In8Se, (100)-oriented film, about 11 Å thick, with Al for the outermost In
functional: HSE06
vacuum work function: 4.13 eV

(501)-oriented Ni3Pt4 surface (No. 71)
functional: r2SCAN
vacuum work function: 4.89 eV

(100)-oriented B32 LiZn surface, terminated by LiZn over LiZn
functional: r2SCAN
vacuum work function: 3.27 eV

(100)-oriented Sc2Cu5Ga3 surface (No. 36)
functional: r2SCAN
vacuum work function: 4.25 eV

(001)-oriented La3Pt2Zn3 surface (No. 63)
functional: r2SCAN
vacuum work function: 3.51 eV

(010)-oriented Nb2Co3Ag surface (No. 40), 8.3 Å film
functional: PBEsol
vacuum work function: 4.14 eV

(010)-oriented Zn5Al3 surface (No. 65), terminated by Zn2Al2 over Zn3Al
functional: r2SCAN
vacuum work function: 4.55 eV

(10-10)-oriented B35 CoSn surface, terminated by half a plane of CoSn over Sn
functional: r2SCAN
vacuum work function: 4.35 eV

(110)-oriented ZnAl surface (No. 123), 9.9 Å film
functional: PBEsol
vacuum work function: 4.50 eV

(110)-oriented Cr3Si-type Nb3Rh surface, terminated by Nb over Nb and Rh
functional: r2SCAN
vacuum work function: 3.99 eV